Calculated properties

Compound & Symmetry & Method & Remark & min. phonon freq. (imag. as negative) [cm⁻¹] & Largest phonon frequency in the Brillouin zone [cm⁻¹] & Maximum longitudinal phonon frequency at the Gamma point [cm⁻¹] \\
\hline
La2CuInSe4 & Cmcm & r²SCAN+rVV10 & has imaginary modes & -18 & 216 & 216 \\